γ-nickel(II) orthosilicate / mBJ / net magnetic moment: 0.57 μB per atom